Calculated properties

PtLa2Si2 in C2/m, #12 | DFT (r2SCAN) | formation energy relative to the convex hull 70 meV per atom | cohesive energy 5.59 eV atom⁻¹ | Fermi-level density of states 0.59 per eV per atom | bare linear specific-heat coefficient γb 6.95 mJ/(mol K²) | theoretical density 7.55 g/cm^3 | ΔHf (incl. SOC) -1.009 eV atom⁻¹
InZn2Ag3 in Pmmn, #59 | DFT (r2SCAN) | formation energy relative to the convex hull 44 meV per atom | cohesive energy 2.34 eV atom⁻¹ | Fermi-level density of states 0.23 per eV per atom | bare linear specific-heat coefficient γb 3.30 mJ/(mol K²) | theoretical density 9.18 g/cm^3
AlMnV4 in C2/m, #12 | DFT (r2SCAN) | formation energy relative to the convex hull 119 meV per atom | cohesive energy 4.39 eV atom⁻¹ | Fermi-level density of states 0.77 per eV per atom | bare linear specific-heat coefficient γb 10.98 mJ/(mol K²) | theoretical density 5.87 g/cm^3
RuTa14Ti in Cmmm, #65 | DFT (r2SCAN) | formation energy relative to the convex hull 49 meV per atom | cohesive energy 7.71 eV atom⁻¹ | Fermi-level density of states 1.09 per eV per atom | bare linear specific-heat coefficient γb 41.3 mJ/(mol K²) | theoretical density 15.79 g/cm^3 | ΔHf (incl. SOC) -0.069 eV atom⁻¹
RbK2TlI4 in P2/m | r²SCAN+rVV10 | isochoric heat capacity CV at T = 50 K 144.0 J/(mol K) | isochoric heat capacity CV at T = 100 K 181.6 J/(mol K) | isochoric heat capacity CV at T = 200 K 195.2 J/(mol K) | isochoric heat capacity CV at T = 298 K 197.6 J/(mol K) | isochoric heat capacity CV at T = 600 K 199.2 J/(mol K) | isochoric heat capacity CV at T = 1000 K 199.2 J/(mol K)
Ni12ZnSi3 in P4/mmm | DFT (r2SCAN) | formation energy relative to the convex hull 7 meV per atom | cohesive energy 4.81 eV atom⁻¹ | Fermi-level density of states 0.57 per eV per atom | bare linear specific-heat coefficient γb 21.4 mJ/(mol K²) | theoretical density 8.39 g/cm^3
tantalum nitride (TaN) in P-62m, #189 | PBEsol, harmonic, at constant volume | constant-volume heat capacity at 298 K (PBEsol, harmonic approximation) 35.8 J/(mol K); vs observed: heat capacity 41 J/(mol K) (ε, hexagonal)
Ti2RuRh in P4/mmm | DFT (r2SCAN) | formation energy relative to the convex hull 22 meV per atom | cohesive energy 6.08 eV atom⁻¹ | Fermi-level density of states 0.69 per eV per atom | bare linear specific-heat coefficient γb 6.48 mJ/(mol K²) | theoretical density 8.55 g/cm^3
Sc3AgGa2 in P-3m1 | DFT (r2SCAN) | formation energy relative to the convex hull 28 meV per atom | cohesive energy 3.98 eV atom⁻¹ | Fermi-level density of states 0.61 per eV per atom | bare linear specific-heat coefficient γb 8.64 mJ/(mol K²) | theoretical density 5.52 g/cm^3
Co6MgGe6 in Immm, #71 | DFT (r2SCAN) | formation energy relative to the convex hull 52 meV per atom | cohesive energy 4.18 eV atom⁻¹ | Fermi-level density of states 0.29 per eV per atom | bare linear specific-heat coefficient γb 8.8 mJ/(mol K²) | theoretical density 8.13 g/cm^3
Ti2Rh3Zn in P-3m1 | DFT (r2SCAN) | formation energy relative to the convex hull 16 meV per atom | cohesive energy 5.35 eV atom⁻¹ | Fermi-level density of states 0.84 per eV per atom | bare linear specific-heat coefficient γb 11.82 mJ/(mol K²) | theoretical density 9.17 g/cm^3
WNa6O6 in R-3, #148 | DFT (r2SCAN) | vibrational entropy S_vib at T = 50 K 14 J/(mol K) | vibrational entropy S_vib at T = 100 K 61 J/(mol K) | vibrational entropy S_vib at T = 200 K 176 J/(mol K) | vibrational entropy S_vib at T = 298 K 272 J/(mol K) | vibrational entropy S_vib at T = 600 K 473 J/(mol K) | vibrational entropy S_vib at T = 1000 K 633 J/(mol K)
Zn9Cu2Ba in I41/amd, #141 | DFT (r2SCAN) | formation energy relative to the convex hull 10 meV per atom | cohesive energy 2.12 eV atom⁻¹ | Fermi-level density of states 0.30 per eV per atom | bare linear specific-heat coefficient γb 8.4 mJ/(mol K²) | theoretical density 7.35 g/cm^3
Pt4PdMgSb in P4/mmm, #123 | DFT (r2SCAN) | formation energy relative to the convex hull 18 meV per atom | cohesive energy 4.97 eV atom⁻¹ | Fermi-level density of states 0.33 per eV per atom | bare linear specific-heat coefficient γb 5.39 mJ/(mol K²) | theoretical density 14.5 g/cm^3 | ΔHf (incl. SOC) -0.490 eV atom⁻¹
ZnPd3Ca4 in I4/mcm, #140 | DFT (r2SCAN) | formation energy relative to the convex hull 75 meV per atom | cohesive energy 3.33 eV atom⁻¹ | Fermi-level density of states 0.43 per eV per atom | bare linear specific-heat coefficient γb 8.08 mJ/(mol K²) | theoretical density 5.06 g/cm^3
Cu2YCsP2 in P-3m1, #164 | DFT (r2SCAN) | formation energy relative to the convex hull 0.0 meV per atom | cohesive energy 4.07 eV atom⁻¹ | Fermi-level density of states 0.12 per eV per atom | bare linear specific-heat coefficient γb 1.74 mJ/(mol K²) | theoretical density 5.20 g/cm^3
GaZn3Ir4 in I4/mmm, #139 | DFT (r2SCAN) | formation energy relative to the convex hull 24 meV per atom | cohesive energy 4.77 eV atom⁻¹ | Fermi-level density of states 0.36 per eV per atom | bare linear specific-heat coefficient γb 6.80 mJ/(mol K²) | theoretical density 15.82 g/cm^3 | ΔHf (incl. SOC) -0.272 eV atom⁻¹
Cu4PtPd5 in P4/mmm, #123 | DFT (r2SCAN) | formation energy relative to the convex hull 21 meV per atom | cohesive energy 4.27 eV atom⁻¹ | Fermi-level density of states 0.79 per eV per atom | bare linear specific-heat coefficient γb 18.7 mJ/(mol K²) | theoretical density 11.96 g/cm^3 | ΔHf (incl. SOC) -0.096 eV atom⁻¹
LiInSiO4 in Pnma | DFT (r2SCAN) | vibrational entropy S_vib at T = 50 K 4.9 J/(mol K) | vibrational entropy S_vib at T = 100 K 24.5 J/(mol K) | vibrational entropy S_vib at T = 200 K 72.8 J/(mol K) | vibrational entropy S_vib at T = 298 K 116.2 J/(mol K) | vibrational entropy S_vib at T = 600 K 214.9 J/(mol K) | vibrational entropy S_vib at T = 1000 K 297.5 J/(mol K)
Al2HfSc in P4/mmm, #123 | DFT (r2SCAN) | formation energy relative to the convex hull 86 meV per atom | cohesive energy 4.78 eV atom⁻¹ | Fermi-level density of states 0.51 per eV per atom | bare linear specific-heat coefficient γb 4.84 mJ/(mol K²) | theoretical density 6.07 g/cm^3 | ΔHf (incl. SOC) -0.389 eV atom⁻¹
RuOs3Se8 in R-3, #148 | DFT (r2SCAN) | mean coefficient of linear thermal expansion at T = 300 K 6.793 ppm/°C | mean Gruneisen parameter ⟨γ⟩ (300 K) 1.585 | Cp at 300 K 278.9 J/(mol K) | entropy at 298.15 K 335.5 J/(mol K)
Ga3Ni2Ru in P4/mmm, #123, (101) surface plane, t_film = 8.4 Å | PBEsol+DMFT | electronic specific heat coefficient Cel/T 11.628 mJ/(mol K²)
Ba5As2 in C2/c, #15 | r²SCAN+rVV10 | formation energy relative to the convex hull 31 meV per atom | cohesive energy 3.42 eV atom⁻¹ | Fermi-level density of states 0.50 per eV per atom | bare linear specific-heat coefficient γb 8.33 mJ/(mol K²) | theoretical density 4.73 g/cm^3
CuSb3P6O24 in R3, #146 | DFT (r2SCAN) | vibrational entropy S_vib at T = 50 K 31 J/(mol K) | vibrational entropy S_vib at T = 100 K 122 J/(mol K) | vibrational entropy S_vib at T = 200 K 333 J/(mol K) | vibrational entropy S_vib at T = 298 K 524 J/(mol K) | vibrational entropy S_vib at T = 600 K 969 J/(mol K) | vibrational entropy S_vib at T = 1000 K 1360 J/(mol K)
CuAgLaCa in F-43m, #216 | DFT-PBEsol | lowest q = 0 optical phonon frequency ν_opt (minus sign if imaginary) 60.73 cm^-1 | mean coefficient of linear thermal expansion at T = 300 K 15.56 ppm/°C | mean Gruneisen parameter ⟨γ⟩ (300 K) 1.439 | Cp at 300 K 101.56 J/(mol K) | entropy at 298.15 K 186.64 J/(mol K)
YTi2Ru3 in P4/mmm | PBEsol+DMFT | electronic specific heat coefficient Cel/T 5.598 mJ/(mol K²)
Sn6V6Er in P6/mmm, #191 | DFT (r2SCAN) (remark: 4f levels left out) | formation energy relative to the convex hull 0.0 meV per atom | Fermi-level density of states 0.30 per eV per atom | bare linear specific-heat coefficient γb 9.2 mJ/(mol K²) | theoretical density 8.26 g/cm^3 | ΔHf (incl. SOC) -0.256 eV atom⁻¹
Cu4Ti3 in I4/mmm, #139, (001) in-plane biaxial strain of -2.4% | PBEsol+DMFT | electronic specific heat coefficient Cel/T 14.889 mJ/(mol K²)
Ti6Pd5Al in Immm | DFT (r2SCAN) | formation energy relative to the convex hull 42 meV per atom | cohesive energy 4.88 eV atom⁻¹ | Fermi-level density of states 0.78 per eV per atom | bare linear specific-heat coefficient γb 22.1 mJ/(mol K²) | theoretical density 7.54 g/cm^3
Ni5PdB2 in Immm, #71 | PBEsol+DMFT | electronic specific heat coefficient Cel/T 12.176 mJ/(mol K²)
Cs2Zn2F7 in Cmmm | DFT (r2SCAN) | formation energy relative to the convex hull 58 meV per atom | cohesive energy 3.47 eV atom⁻¹ | Fermi-level density of states 0.11 per eV per atom | bare linear specific-heat coefficient γb 2.8 mJ/(mol K²) | theoretical density 4.50 g/cm^3
Ga3RhLa2 in Cm, #8 | DFT (r2SCAN) | formation energy relative to the convex hull 83 meV per atom | cohesive energy 4.41 eV atom⁻¹ | Fermi-level density of states 0.63 per eV per atom | bare linear specific-heat coefficient γb 8.94 mJ/(mol K²) | theoretical density 7.27 g/cm^3